According to r2SCAN with HSE06 band edges, tetragonal HfO3Sr (I4/mcm) (remark: The perfect crystal gains by a distortion that a defect or a carrier set off in another calculation, so it is probably unstable at 0 K, and these numbers are for the undistorted form) has a p-type doping limit above the VBM of 0.89 eV and an n-type pinning energy below the conduction band minimum of 0.14 eV. According to r2SCAN+rVV10 with HSE06 band edges, BaS3 (P-421m) has a p-type doping limit above the VBM of -0.49 eV and an n-type pinning energy below the conduction band minimum of 0.59 eV. At the r2SCAN with HSE06 band edges level, Ga2InN3 (Cmc21) shows a p-type doping limit above the VBM of 0.07 eV and an n-type pinning energy below the conduction band minimum of -1.45 eV. According to r2SCAN with HSE06 band edges, Ba3O6PtZn (R-3c) (remark: only lower bounds) has a p-type doping limit above the VBM of 0.07 eV and an n-type pinning energy below the conduction band minimum of 1.80 eV. According to r2SCAN with HSE06 band edges, half-Heusler PdSbSc has a p-type doping limit above the VBM of -1.35 eV and an n-type pinning energy below the conduction band minimum of -0.54 eV. According to r2SCAN with HSE06 band edges, ordered TiPtSn0.5Si0.5 (Pm) has a p-type doping limit above the VBM of -0.26 eV and an n-type pinning energy below the conduction band minimum of -0.03 eV.